Calculated properties

When CsInCl4 (I4_1/a) is calculated with r2SCAN+rVV10, the V_zz(Cs) is 0.182 ×10²¹ V/m², the EFG asymmetry parameter η at the Cs site is 0.00, the Cs NQCC (absolute value) is 0.015 MHz, the highest zero-field quadrupole resonance frequency of the Cs nuclei is 0.003 MHz, the V_zz(In) is 1.61 ×10²¹ V/m² and the EFG asymmetry parameter η at the In site is 0.00.

We ran r2SCAN+rVV10 on C19H17ClO2 (P-1) and found that its V_zz(Cl) is 36.0 ×10²¹ V/m², its EFG asymmetry parameter η at the Cl site is 0.02, its Cl NQCC (absolute value) is 71.2 MHz and its highest zero-field quadrupole resonance frequency of the Cl nuclei is 35.6 MHz.

When MnRuBe4 (F-43m) is calculated with r²SCAN, the V_zz(Mn) is 0.00 ×10²¹ V/m², the V_zz(Ru) is 0.00 ×10²¹ V/m², the V_zz(Be) is -0.06 ×10²¹ V/m², the EFG asymmetry parameter η at the Be site is 0.00, the Be NQCC (absolute value) is 0.072 MHz and the highest zero-field quadrupole resonance frequency of the Be nuclei is 0.036 MHz.

When YInBi2 (P4/mmm) is calculated with r2SCAN+rVV10, the V_zz(Bi) is 74.4 ×10²¹ V/m², the EFG asymmetry parameter η at the Bi site is 0.25, the Bi NQCC (absolute value) is 759 MHz and the highest zero-field quadrupole resonance frequency of the Bi nuclei is 126 MHz.

When CsTl(SeH)2 (I4/m) is calculated with r2SCAN+rVV10, the V_zz(H) is 1.56 ×10²¹ V/m², the EFG asymmetry parameter η at the H site is 0.01, the H NQCC (absolute value) is 0.108 MHz, the highest zero-field quadrupole resonance frequency of the H nuclei is 0.081 MHz, the V_zz(Se) is 37.2 ×10²¹ V/m² and the EFG asymmetry parameter η at the Se site is 0.03.

We ran r²SCAN on Sr2CaSi2 (Immm) and found that its V_zz(Sr) is 2.42 ×10²¹ V/m², its EFG asymmetry parameter η at the Sr site is 0.89, its Sr NQCC (absolute value) is 17.9 MHz, its highest zero-field quadrupole resonance frequency of the Sr nuclei is 2.78 MHz, its V_zz(Ca) is 7.55 ×10²¹ V/m² and its EFG asymmetry parameter η at the Ca site is 0.15.

When Tl9BiTe6 (I4/m) is calculated with r2SCAN+rVV10, the V_zz(Bi) is -9.33 ×10²¹ V/m², the EFG asymmetry parameter η at the Bi site is 0.00, the Bi NQCC (absolute value) is 95.2 MHz and the highest zero-field quadrupole resonance frequency of the Bi nuclei is 15.9 MHz.

We ran r²SCAN on PbZr3O8 (I-42m) and found that its V_zz(Pb) is 17.9 ×10²¹ V/m² and its EFG asymmetry parameter η at the Pb site is 0.00.